Simulation summary

Within r2SCAN, ZnCo2Y2 (P4/mbm, tetragonal) is found to have an electric field gradient (EFG) V_zz at zinc nuclei of 3.62 ×10²¹ V/m², an asymmetry parameter of the electric field gradient at Zn of 0.00, a magnitude of the Zn quadrupole coupling constant of 10.7 MHz and a position of the highest-frequency peak in the zinc NQR spectrum of 3.21 MHz.

MgPbBr4 (P2/m, monoclinic) was studied in r²SCAN+rVV10, where its electric field gradient (EFG) V_zz at lead nuclei equals -8.23 ×10²¹ V/m², its asymmetry parameter of the electric field gradient at Pb equals 0.68, its electric field gradient (EFG) V_zz at magnesium nuclei equals 0.27 ×10²¹ V/m², its asymmetry parameter of the electric field gradient at Mg equals 0.31, its magnitude of the Mg quadrupole coupling constant equals 1.30 MHz and its position of the highest-frequency peak in the magnesium NQR spectrum equals 0.382 MHz.

Within r2SCAN, Ni6GeSb (Pmm2, orthorhombic) is found to have an electric field gradient (EFG) V_zz at germanium nuclei of 1.29 ×10²¹ V/m², an asymmetry parameter of the electric field gradient at Ge of 0.54, a magnitude of the Ge quadrupole coupling constant of 6.11 MHz, a position of the highest-frequency peak in the germanium NQR spectrum of 0.995 MHz, an electric field gradient (EFG) V_zz at antimony nuclei of 1.18 ×10²¹ V/m² and an asymmetry parameter of the electric field gradient at Sb of 0.65.

Within r2SCAN, ZnLaSr (I4mm, tetragonal) is found to have an electric field gradient (EFG) V_zz at strontium nuclei of -2.01 ×10²¹ V/m², an asymmetry parameter of the electric field gradient at Sr of 0.00, a magnitude of the Sr quadrupole coupling constant of 14.8 MHz, a position of the highest-frequency peak in the strontium NQR spectrum of 2.47 MHz, an electric field gradient (EFG) V_zz at lanthanum nuclei of 0.36 ×10²¹ V/m² and an asymmetry parameter of the electric field gradient at La of 0.00.

Within r2SCAN, AuNi4Pu (F-43m, cubic) is found to have an electric field gradient (EFG) V_zz at nickel nuclei of -2.35 ×10²¹ V/m², an asymmetry parameter of the electric field gradient at Ni of 0.03, a magnitude of the Ni quadrupole coupling constant of 9.21 MHz and a position of the highest-frequency peak in the nickel NQR spectrum of 4.61 MHz.

Within r2SCAN, La3FeInS7 (P63) is found to have an electric field gradient (EFG) V_zz at indium nuclei of -2.68 ×10²¹ V/m², an asymmetry parameter of the electric field gradient at In of 0.15, a magnitude of the In quadrupole coupling constant of 50.1 MHz and a position of the highest-frequency peak in the indium NQR spectrum of 8.33 MHz.

Within r2SCAN, MnLa2C4 (Ibam, orthorhombic) is found to have an electric field gradient (EFG) V_zz at lanthanum nuclei of 5.67 ×10²¹ V/m², an asymmetry parameter of the electric field gradient at La of 0.62, a magnitude of the La quadrupole coupling constant of 28.3 MHz, a position of the highest-frequency peak in the lanthanum NQR spectrum of 5.81 MHz, an electric field gradient (EFG) V_zz at manganese nuclei of 4.49 ×10²¹ V/m² and an asymmetry parameter of the electric field gradient at Mn of 0.32.

Within r²SCAN+rVV10, IrTaTe4 (Cm, monoclinic) is found to have an electric field gradient (EFG) V_zz at tantalum nuclei of -20.1 ×10²¹ V/m², an asymmetry parameter of the electric field gradient at Ta of 0.47, a magnitude of the Ta quadrupole coupling constant of 1541 MHz and a position of the highest-frequency peak in the tantalum NQR spectrum of 323 MHz.